- cubic RuO₄, nitrogen-for-oxygen substitution (NO): r²SCAN+rVV10, against HSE06's band edges depth of the defect's deepest level from the nearer band edge 1.52 eV, donor energy level below the bottom of the conduction band 1.52 eV
- Re₃Se₄Br [P2₁/c, no. 14], arsenic-for-selenium substitution (AsSe): r²SCAN+rVV10, against HSE06's band edges depth of the defect's deepest level from the nearer band edge 0.71 eV, donor energy level below the bottom of the conduction band 1.90 eV, EA − EV 0.71 eV, classical barrier for nonradiative carrier capture 4.12 eV, E_peak of the acceptor emission 1.32 eV
- MgO [Fm-3m], Li on Mg's site: r²SCAN, against HSE06's band edges depth of the defect's deepest level from the nearer band edge 1.22 eV, acceptor transition level of the dopant relative to the valence-band maximum 1.22 eV